formula  symmetry  theory  remark  total spin moment [μB/formula unit]
Al2AuCr  Fm-3m  r²SCAN  -  4.0
CoZr4P  P4/mcc  PBE  -  0.00
NiCo3Ca4O4  Fmmm  PBEsol  another spin order may be lower  3.02
ZnLi2Se2  Pmn2_1  r2SCAN+rVV10  -  0.00
V5Te4  I4/m  HSE06  doubtful; another spin order may be lower  9.00
CoDySi  Pnma  r²SCAN  4f moments left out  0.00
Sc2S3  Fddd  r²SCAN  -  0.00
BaCeAc3O7  R3m  r²SCAN  -  0.00
Sn4NiMn  P4/mmm  BEEF-vdW  not the ground state  3.41
Cu3FeSb4Te4  Pm  HISS  not the ground state  3.0
Ga2Co4FeMn  P4/mmm  r²SCAN  another spin order may be lower  9.96
Cu3Cs2Si3P6  R32  r²SCAN  -  0.00
SnMn3  Fm-3m  r2SCAN+rVV10  not the ground state  10.94
Re2OsC  P-3m1  r²SCAN  -  0.00
MnCoP  Pnma  optB86b-vdW  -  2.70
GdEuLiTe3  Pnma  PBE+U  -  0.00
Al3ErO6  C2/c  PBE  4f moments left out  0.00
Sn2NbLa  C2/m  r²SCAN  -  0.00
wülfingite (ZnO2H2)  -  PBE  -  0.00
BaRuPdSb2  P4/nmm  r²SCAN  -  0.00
MgMnCuPt  F-43m  r²SCAN  not the ground state  4.31
Rh4SnSb  Cmcm  r²SCAN  -  0.00
Mn7C  Cmcm  r²SCAN  the magnetic order is undecided  3.18
FeLi2RbO3  Cmcm  r2SCAN+U  -  0.00